We ran DFT-r2SCAN on NdRhSi2 [Cmcm] and found that its permittivity at 633 nm (ε1) is 1.8 and its permittivity at 633 nm (ε2) is 13.
We ran MACE-MPA-0 (machine-learned potential) on Mn3Al3SiGe2 [Fmm2] and found that its volume is 12.6 Å³/atom.